Simulation summary

cassiterite (tin(IV) oxide) by PBE => volume of the unit cell 75.49 Å³, number of formula units Z 2